Compound  Space group  Functional  Remark  Bulk over shear modulus  Longitudinal sound speed [km/s]  Transverse sound speed [km/s]  Mean sound speed [km/s]  Debye temperature [K]  Minimum lattice thermal conductivity [W/(m K)]
CN$_2$Ti$_8$  #12  r2SCAN meta-GGA  metallic, and in good metals electrons carry most of the heat  1.97  7.60  4.18  4.66  581  1.6